DFT results

formula	symmetry	method	vibrational free energy (50 K) [meV/atom]	vibrational free energy (100 K) [meV/atom]	vibrational free energy (200 K) [meV/atom]	vibrational free energy (298 K) [meV/atom]	vibrational free energy (600 K) [meV/atom]	vibrational free energy (1000 K) [meV/atom]
tetragonal Fe₈Ba₆S₁₅	I4/m	DFT-r2SCAN	33	29	9	-21	-156	-394
CdGa2SnAs4	I-42m	r2SCAN+rVV10	29	24	3	-29	-171	-417